compound, symmetry, system, theory, remark, result
InRh2Ta2, I4/mmm, -, r²SCAN, -, V/N 16.9 Å³ per atom
Zn2PtBa, Cmcm, -, r²SCAN, -, ε1 at 633 nm -8.6; absorptive part ε2 of the complex permittivity for 633 nm light 16
C2H6Cl5SeTa, Cmc21, at 2 GPa, HSE06+D3, doubtful, me* 3.67 m0
C8H7N9O8, P-1, -, r2SCAN+rVV10, -, me* 12.00 m0
TiSn9O20, C2/m, electrons, r2SCAN+SOC, -, thermopower at 600 K for a doping level of 1e+18 cm⁻³ -414 uV/K; thermopower at 600 K for a doping level of 1e+19 cm⁻³ -223 uV/K; thermopower at 600 K for a doping level of 1e+20 cm⁻³ -74 uV/K
PbTe, P63/mmc, -, r2SCAN+rVV10 shifted to the HSE06 gap, -, "computed onset–gap separation (E_onset − E_gap) 0.99 eV; direct absorption edge (α = 10 μm⁻¹) 1.88 eV; optical absorption coefficient for vertical transitions at a wavelength of 589 nm 62 per μm; ideal solar cell efficiency η (thickness L = 0.5 μm, direct absorption) 6.2 %"
Ta, Pnma, -, r²SCAN, -, magnetization M 0.00 μB/atom
AuBa, R-3m, at the lattice parameters of BaIr, r²SCAN, doubtful, lowest ω_opt(Γ) (< 0 if imaginary) 49.67 cm-1
Nb4O5, P42/nmc, -, r²SCAN, -, mass-specific heat capacity at room temperature 0.388 J g⁻¹ K⁻¹
Al2CuY6, P42/mnm, -, r²SCAN, -, imaginary part of the interband dielectric function at 3 eV 9.1; imaginary part of the interband dielectric function at 5 eV 5.3
Rb4Cu3Br10, I4/mmm, -, r2SCAN+U+rVV10, -, V/N 28.4 Å³ per atom
C2H6N10, P-1, -, r2SCAN+rVV10, -, ⟨q_Bader⟩(C) 1.43 e; ⟨q_Bader⟩(H) 0.44 e; ⟨q_Bader⟩(N) -0.55 e
Cu3NiO6H6Br2, R-3m, -, r2SCAN+U, -, "per-atom electron population of the occupied H(1s) states 0.3; hydrogen 1s band centre (filled states only, valence band top at zero) -6.14 eV; per-atom electron population of the occupied Br(4p) states 5.6; bromine 4p band centre (filled states only, valence band top at zero) -1.26 eV"
CaSiTeO6, P-31c, -, r²SCAN, -, electric field gradient (EFG) Vzz at tellurium nuclei 3.92 ×10²¹ V/m²; EFG asymmetry (Te) 0.00; electric field gradient (EFG) Vzz at oxygen nuclei 10.0 ×10²¹ V/m²; EFG asymmetry (O) 0.77; modulus of the oxygen nuclear quadrupole coupling e²Qq/h 6.21 MHz; O NQR frequency ν_NQR (highest line) 1.71 MHz
Al4CuPtY2, Amm2, -, r²SCAN, -, imaginary part of the interband dielectric function at 0.5 eV 17; imaginary part of the interband dielectric function at 0.75 eV 19; imaginary part of the interband dielectric function at 1 eV 21; imaginary part of the interband dielectric function at 1.25 eV 29; imaginary part of the interband dielectric function at 1.5 eV 34; imaginary part of the interband dielectric function at 2 eV 23
AlSiTe, R-3m, -, HSE06, -, computed energy gap 1.49 eV
Ni2ScCaAs2, P63/mmc, -, r²SCAN, -, per-atom electron population of the occupied As(4p) states 4.2; normalized first moment of the occupied As 4p projected density of states about EF -3.91 eV
Mn2TiTe6, C2/m, -, r2SCAN+rVV10, -, Mn local moment 3.59 Bohr magnetons; Ti local moment 0.19 Bohr magnetons
CsIBr4, C2/c, -, r2SCAN+rVV10, -, "per-atom electron population of the occupied Cs(5p) states 6.0; cesium 5p band centre (filled states only, valence band top at zero) -6.68 eV; per-atom electron population of the occupied I(5p) states 4.2; per-atom electron population of the occupied Br(4p) states 5.4; bromine 4p band centre (filled states only, valence band top at zero) -1.38 eV"
AlCaLiF6 (LiCAF), -, -, r2SCAN+D3, -, incompressibility 77 GPa
film of amorphous Al0.7Sc0.3O1.29N0.14 on GaN, -, -, dielectric-dependent PBE0, a learned potential made the glass, computed Eg (insulator) 5.970 eV
P-62m CaAgP(10-10) on R-3m Bi2Se3(0001), -, -, r2SCAN+rVV10 with HSE06 band edges, -, valence band offset (CaAgP relative to Bi2Se3) 1.45 eV
Te4O4SeS3, Cm, -, HSE06+D3(BJ), -, V/N 18.0 Å³ per atom
CaP3, C2/m, "(100) face, thickness t = 7.9 Å", PBEsol, -, D(E) averaged from about 0.2 eV below to about 0.2 eV above EF 0.192 states/eV per atom